wurtzite GaN (P63mc), B on Ga's site next to interstitial Ga; r2SCAN (remark: B_Ga–Ga_i(+3) has rearranged away from the named sites); metastable E(+2/+3) - E_VBM: 1.96 eV
Al₂Zn₄Mg₃ (No. 12); r2SCAN; electronic density of states at the Fermi level N(EF): 0.33 per eV per atom
MoSrAs₂ (No. 122); r2SCAN+rVV10; E_f: -0.38 eV atom⁻¹
RhPbCsF₆ (No. 74); r2SCAN; E_f: -2.37 eV atom⁻¹
WMo3Te2S6 (P-6m2); r2SCAN+rVV10; average phonon wavenumber: 252 cm⁻¹; Debye temperature θD from the average phonon frequency: 484 K; widest phononic band gap: 13 cm⁻¹; zero-point energy (ZPE): 46.9 meV/atom; constant-volume specific heat capacity at 298 K: 0.283 J/(g K)
PdCaSrSi₃ (No. 69); r2SCAN; Pd–Si nearest-neighbor distance: 2.35 Å; shortest Si–Si bond length: 2.36 Å; Ca–Si nearest-neighbor distance: 3.25 Å; Sr–Pd nearest-neighbor distance: 3.26 Å
C₁₆H₁₇NO₃S (No. 2); r2SCAN+rVV10; energy spacing of the two uppermost valence bands: 0.27 eV
Ni₄PdCr (No. 216), in the unit cell of WPdNi₄; HSE06; lowest ω_opt(Γ) (< 0 if imaginary): 77.04 cm⁻¹